DFT results

Rb$_2$Be(SO$_4$)$_2$·2H$_2$O in P2$_1$/c, no. 14 was studied in r2SCAN meta-GGA, where its average volume per atom equals 13.1 Å^3/atom.
Yb$_2$Cu$_3$(TeO$_3$)$_4$Cl$_4$ in P-1, no. 2 was studied in r2SCAN+U+rVV10, where its mean Bader basin volume V$_{Bader}$ of Yb equals 12.0 Å^3, its mean Bader basin volume V$_{Bader}$ of Cu equals 10.2 Å^3, its mean Bader basin volume V$_{Bader}$ of Te equals 18.2 Å^3, its mean Bader basin volume V$_{Bader}$ of Cl equals 26.0 Å^3 and its mean Bader basin volume V$_{Bader}$ of O equals 13.1 Å^3.
Li$_3$FeSiO$_5$ in Pna2$_1$, no. 33 was studied in r2SCAN+U, where its maximum sphere-projected spin moment equals 3.73 μ_B and its energy difference E$_{non}$-AM − E$_{AM}$ between the most stable non-altermagnetic and altermagnetic orders equals -1.5 meV per magnetic atom.
Within r2SCAN with spin–orbit coupling, Co$_2$Ni$_2$Rh intermetallic in C2/m, no. 12 is found to have a m$_{orb}$(Co) for M ∥ b of 0.080 μ_B and a m$_{orb}$(Ni) for M ∥ b of 0.048 μ_B.
Y$_2$Ni$_5$Ge$_3$ (yttrium nickel germanide) in Cmc2$_1$, no. 36 was studied in r2SCAN meta-GGA, where its worst-axis ρ$_{0λ}$ equals 29.3 ×10⁻¹⁶ Ω m².
The point defect O$_\text{N}$ in a sheet of AlB$_2$N$_3$ (dopant: O, 8.33%) was studied in TASK, where its M$_{tot}$ per cell equals 1 μ_B and its largest on-site spin moment equals 0.049 μ_B.
Within r2SCAN meta-GGA, La$_3$Au$_5$Zn$_6$ intermetallic in Immm, no. 71 is found to have a single-crystal elastic constant C11 of 141 GPa, a single-crystal elastic constant C12 of 91.4 GPa, a single-crystal elastic constant C13 of 64.4 GPa, a single-crystal elastic constant C22 of 121 GPa, a single-crystal elastic constant C23 of 72.9 GPa and a single-crystal elastic constant C33 of 123 GPa.
Within DFT (PBEsol), Hg$_3$Zn$_3$S$_4$Se$_2$ in P3m1, no. 156 (remark: doubtful: two programs disagree under PBEsol) is found to have an average volume per atom of 23.3 Å^3/atom.